Simulation summary

r2SCAN+rVV10 run on C10H12CuN6S2 [P21/c, monoclinic] finished: abs(CQ) for S = 33.9 MHz, highest zero-field quadrupole resonance frequency of the S nuclei = 16.9 MHz
r2SCAN+U run on Mg2MnO2(BO3) [Pbam] finished: formation energy relative to the convex hull = 0.0 meV/atom, mass density = 3.78 g/cm^3; vs experiment: density 3.84 g/cm³ (fredrikssonite, measured specific gravity, natural mineral)
r²SCAN run on Zr [R-3m, rhombohedral] finished: bulk modulus = 93 GPa; vs experiment: Zr (P63/mmc): bulk modulus 94.7 GPa (300 K, isothermal)
r²SCAN run on Ba-Pd-Al compound Ba2PdAl3 [P63/mmc, hexagonal] (remark: metallic, and in good metals electrons carry most of the heat) finished: B/G = 1.72, P-wave velocity VP = 3.70 km/s, transverse wave speed cT = 2.12 km/s, average sound velocity = 2.35 km/s, Debye temperature θD = 238 K, minimum lattice thermal conductivity = 0.51 W/(m·K)
r²SCAN run on silver bismuth copper fluoride (AgBiCuF6) [C2/c, monoclinic] finished: electron band mass = 19.00 m₀
r²SCAN run on cobalt nitride (Co2N) [Cmmm, orthorhombic] finished: Co–N nearest-neighbor distance = 1.80 Å
r2SCAN+rVV10 run on VNi3(101)/KSmS2(10-14) interface finished: shortest film–substrate distance = 2.16 Å, interface dipole (ID) = 1.47 eV
r²SCAN run on Ti-Pt-Cu compound Ti8PtCu3 [P4/mmm, tetragonal] finished: mean atoms-in-molecules (AIM) charge on Pt = -1.49 e, mean atoms-in-molecules (AIM) charge on Cu = -1.20 e